DFT results

Within r2SCAN, melt-quenched amorphous Si–Al–Y–O–N (17.3 at.% Si, 11.8 at.% Al, 10.2 at.% Y, 46.7 at.% O and 14 at.% N) (remark: a learned potential made the glass) is found to have a formation energy of -2.747 eV per atom.